First-principles data

DFT-r2SCAN predicts that CuFeSb (space group P4/nmm, #129) has a net magnetic moment of 2.59 μB per formula unit. DFT-PBEsol predicts that TiMn2B4 (space group Immm, #71) has a magnetic moment of 3.71 μB per formula unit. DFT (LDA) predicts that Mn3Ag2Cu5 (space group P4/mmm, #123) (remark: another spin order may be lower) has a magnetic moment of 10.66 μB per formula unit. DFT (LDA) predicts that BaCaVO4 (space group I4mm, #107) (remark: another spin order may be lower) has a total magnetic moment per formula unit of 0.67 μB. r2SCAN+rVV10 gives Cs3ScICl5 (space group Cc, #9) a total magnetic moment of 0.00 μB per formula unit. r2SCAN+D4 gives CuPt2Se6 (space group P-31m, #162) a magnetic moment of 0.00 μB per formula unit. DFT-r2SCAN predicts that Fe2NiAs2O8 (space group P21/c) has a magnetic moment of 0.00 μB/formula unit. r2SCAN+U predicts that Ni3In2O6 (space group C2/m, #12) has a total magnetic moment of 0.00 μB/formula unit.